Q: What does r2SCAN+rVV10 give for the 237Np Mössbauer effect in K4PaNp3S8 (potassium protactinium neptunium sulfide) (R-3m, rhombohedral)?
A: The Np isomer shift relative to NpAl2 is 22 mm/s.

Task: estimate the r²SCAN result for a (10-10) slab of Na6CoSe4 (sodium cobalt selenide) (P63mc, hexagonal) (Na termination above 2 Na).
Answer: magnetization integrated within the sphere around each topmost Co atom 2.39 μ_B

Q: What does r2SCAN + SOC give for electrons in Ca2YNbO6 (P21/c)?
A: The Seebeck coefficient (1e+18 cm⁻³ doping, 300 K) is -539 μV/K, the Seebeck coefficient (1e+19 cm⁻³ doping, 300 K) is -345 μV/K, the Seebeck coefficient (1e+20 cm⁻³ doping, 300 K) is -190 μV/K and the Seebeck coefficient (1e+21 cm⁻³ doping, 300 K) is -108 μV/K.

Task: estimate the r2SCAN+rVV10 result for AcPtI (actinium platinum iodide) (P-3m1, trigonal).
Answer: Ac-site V_zz -4.05 ×10²¹ V/m², Ac-site field-gradient asymmetry parameter 0.00, I-site V_zz 0.94 ×10²¹ V/m², I-site field-gradient asymmetry parameter 0.00, magnitude of C_Q(I) 15.6 MHz and highest-frequency I NQR line 4.67 MHz

Q: What does HSE06 + SOC give for a Ga0.1875Al0.8125P/AlP heterostructure, pseudomorphic on GaP0.9375Sb0.0625(001)?
A: The conduction-band offset (second layer minus the first layer) is -0.101 eV, the valence-band offset (first layer minus the second layer) is 0.116 eV, the computed energy gap of the first layer is 2.212 eV and the computed energy gap of the second layer is 2.227 eV.

Q: What does r2SCAN+U+rVV10 give for KTiBr4 (potassium titanium bromide) (P-1, triclinic)?
A: The computed band-gap energy is 2.0 eV.

Q: What does r2SCAN with HSE06 band edges give for C incorporated on the N sublattice in wurtzite AlN?
A: The (+3/+1) transition level above the valence band is 0.05 eV, the (+3/+1) transition level below the conduction band is 5.55 eV, the (+1/0) donor level above the valence band is 0.89 eV, the donor ionization energy (+1/0) is 4.71 eV, the acceptor ionization energy (0/-1) is 1.90 eV and the (0/-1) acceptor level below the conduction band is 3.70 eV.

Task: estimate the r²SCAN result for Li4TeO5(-111) surface (P-1, triclinic) (Li termination above Li and O).
Answer: Δz of surface Li (positive away from the slab center) -0.15 Å

Task: estimate the r2SCAN+rVV10 result for GeF2 (C2/c, monoclinic).
Answer: formation enthalpy -2.2 eV/atom
Experiment gives GeF2 (P212121) a formation enthalpy of -157.35 kcal/mol (298 K).

Q: What does r2SCAN with HSE06 band edges give for Be vacancy in Be2TeSe (I-42d) (in the growth that favours it most) (remark: further charges may be stable)?
A: The formation energy for E_F in the middle of the band gap is 1.01 eV.

Task: estimate the r2SCAN+rVV10 result for BaMgSb2 (barium magnesium antimonide) (P4/nmm, tetragonal).
Answer: visible transmittance T_vis at a film thickness of 10 nm 64 %, width of the hyperbolic frequency range 1.29 eV and mean interband ε″ (800–2500 nm) 4.7

Q: What does HSE06 (on a learned potential's structures, which DFT didn't relax again where its forces were small, with any size correction from that potential's own relaxations, and in HSE06's lattice) give for Fe2Ge3O8 (C2/m, monoclinic)?
A: The lowest barrier to long-range interstitial Cu migration with the HSE06 hybrid functional is 0.086 eV.

Q: What does r²SCAN give for MgPtAl (P-62m)?
A: The perceptual lightness L* is 88, the a* is -2, the b* is 2 and the C* is 3.

Task: estimate the r²SCAN result for Ba2FePbS6 (barium iron lead sulfide) (P4/mmm, tetragonal).
Answer: a-axis lattice constant 5.035 Å, c-axis lattice parameter 9.861 Å, theoretical density 4.849 g/cc and mean distance to the closest neighbouring atom 2.603 Å

Task: estimate the r2SCAN+rVV10 result for a (211) slab of La4Bi3 intermetallic (I-43d, cubic) (La termination above La and Bi and, on the other side, La termination above Bi).
Answer: mean E_surf 0.94 J/m2 and average tensile surface stress (τ_11 + τ_22)/2 0.4 N/m

Task: estimate the r2SCAN+rVV10 result for C10H18MgN12O6 (P-1, triclinic).
Answer: Mg-site V_zz -0.32 ×10²¹ V/m², Mg-site field-gradient asymmetry parameter 0.53, magnitude of C_Q(Mg) 1.53 MHz and highest-frequency Mg NQR line 0.436 MHz

Task: estimate the r2SCAN shifted to the HSE06 gap result for CaCO3-IIIb.
Answer: optical absorption edge at 1 μm⁻¹ (direct transitions only) 7.37 eV, computed absorption onset relative to the band gap 0.27 eV, optical absorption edge at 10 μm⁻¹ (direct transitions only) 8.35 eV, α_direct at λ = 589 nm 0.00 per μm and ideal solar cell efficiency η (thickness L = 0.5 μm, direct absorption) 0.0 %

Q: What does r²SCAN give for post-perovskite CaIrO3(011) surface (2 O termination above O)?
A: The Δz of surface O (positive away from the slab center) is -0.06 Å.

Task: estimate the r²SCAN result for Ag2HgSnSe2S2 (C2, monoclinic).
Answer: average volume per atom 26 Å^3/atom

Task: estimate the r²SCAN result for a (100) slab of MoPt8 intermetallic (I4/mmm, tetragonal).
Answer: E_vac − E_F 5.4 eV

Q: What does r2SCAN + SOC give for W3MoSe8 (tungsten molybdenum selenide) (P-6m2, hexagonal) (remark: The undoped crystal's own electrons and holes change the coefficient by 10 μV/K or more up to 10¹⁸ per cm³ at 900 K, and the second set's often at heavier doping and lower temperature too. Those values hang on the gap, and on giving electrons and holes the same relaxation time. r2SCAN usually makes a gap too narrow. HSE06 gives these bands a gap of 1.30 eV)?
A: The intrinsic Seebeck coefficient at 600 K is -90 μV/K.

Task: estimate the r²SCAN result for the (101) surface of Ca12Zn5In (Immm) (ending in Zn over Ca).
Answer: E_vac − E_F 3.0 eV

Task: estimate the r2SCAN+rVV10 result for PtPbAsO6 (P312, trigonal).
Answer: DOS near E_F (about ±0.2 eV) 0.350 states/eV per atom

Q: What does r2SCAN+rVV10 give for Sr2AuAs2 (strontium gold arsenide) (C2/m, monoclinic)?
A: The plasma frequency is 1.30 eV, the RMS Fermi velocity is 6.25 ×10⁵ m/s, the bulk resistivity × electron mean free path is 186 ×10⁻¹⁶ Ω m², the minimum plasma frequency is 0.52 eV, the plasma frequency along the direction where it is highest is 1.83 eV and the resistivity × MFP along the best axis is 99.9 ×10⁻¹⁶ Ω m².

Task: estimate the r2SCAN+rVV10 result for Na2U3S8 (sodium uranium sulfide) (C2/m, monoclinic).
Answer: 300 K effective density of valence-band states N_V 1.6e+20 cm⁻³, valence-band separation E_v1 − E_v2 within the VBM spin channel 0.46 eV and energy distance to the opposite-spin VBM 0.86 eV

Task: estimate the r²SCAN result for Ru2Al3 (I4/mmm).
Answer: formation enthalpy -0.8 eV/atom

Task: estimate the r²SCAN result for NbCu intermetallic (P4/mmm, tetragonal).
Answer: DOS near E_F (about ±0.2 eV) 0.845 states/eV per atom and Fermi-surface average of v_F 5.185 10⁵ m/s

Task: estimate the RPBE result for a (010) slab of ScZr2Bi intermetallic (Cmcm, orthorhombic).
Answer: adsorption energy of atomic oxygen at the GGA-RPBE level -1.59 eV

Q: What does PET-OMat-S (machine-learned potential) give for Ta2CoB2 (tantalum cobalt boride) (Immm, orthorhombic)?
A: The G_H is 167.7 GPa, the VRH Young's modulus is 414.6 GPa, the Poisson's ratio (Voigt–Reuss–Hill average) is 0.236, the speed of sound (longitudinal, polycrystalline) is 6.056 km s⁻¹, the transverse wave speed c_T in a polycrystalline solid is 3.560 km s⁻¹ and the elastic-constant Debye temperature T_D is 526.6 K.

Q: What does r2SCAN+U give for La4FeO8 (Cmmm)?
A: The theoretical density is 6.73 g/cc.

Task: estimate the r²SCAN result for Cr3Mo3N5 (chromium molybdenum nitride) (Cm, monoclinic).
Answer: shear modulus 145 GPa and modulus of elasticity in tension 375 GPa

Task: estimate the HSE06 result for InGaAl3N5 (indium gallium aluminum nitride) (R3m, rhombohedral).
Answer: computed minimum direct band gap 2.251 eV